{"compound": "CaLaV₂O₆", "space_group": "Pm, monoclinic", "method": "r2SCAN+U shifted to the HSE06 gap", "calculated energy difference ΔE (absorption onset minus band gap) [eV]": 0.19, "direct-transition absorption onset at α = 10 × 10⁴ cm⁻¹ [eV]": 1.82, "theoretical maximum power conversion efficiency of a 0.5 μm thick solar cell from direct absorption [%]": 23.8}
{"compound": "Sr₂CuZn₂P₃", "space_group": "P6₃/mmc, hexagonal", "method": "DFT-r2SCAN", "average volume per atom [Å³ per atom]": 20.6}
{"compound": "PdCuAl₃", "space_group": "Cmcm, orthorhombic", "method": "DFT-r2SCAN", "calculated bandgap energy [eV]": 0.00}
{"compound": "Pd₂AuSn₄", "space_group": "R-3m, rhombohedral", "system": "neutral tin antisite on the gold site (Sn(Au)), 28-atom cell, from the pure elements", "method": "PET-MAD-S 1.6 (machine-learned potential)", "formation energy [eV]": 0.58}
{"compound": "Sr2Pt2Zn3", "space_group": "C2/m", "method": "DFT-r2SCAN", "stiffness matrix element C46 [GPa]": 3.1}
{"compound": "wurtzite-stannite Cu₂CdGeS₄", "space_group": "Pmn2₁, orthorhombic", "method": "DFT-r2SCAN", "dν/dP of the highest-wavenumber mode [cm-1/GPa]": 7.0, "−d ln ω_max/d ln V": 1.38, "lowest Grüneisen parameter among modes from 50 cm-1 upward": -1.1, "bulk modulus B [GPa]": 76}
{"compound": "CuNbF₆", "space_group": "Fm-3m, cubic", "method": "DFT-r2SCAN", "bulk modulus B [GPa]": 50}
{"compound": "β-PtO2", "space_group": "Pnnm", "system": "Pt vacancy, in equilibrium with the phases into which the crystal would decompose", "method": "r2SCAN with HSE06 band edges", "remark": "further charges may be stable", "E_f(q = -1, EF = E_VBM) [eV]": 5.53, "E_f(q = -2, EF = E_VBM) [eV]": 7.02, "E_f(q = -3, EF = E_VBM) [eV]": 8.74, "E_f(q = -4, EF = E_VBM) [eV]": 10.87}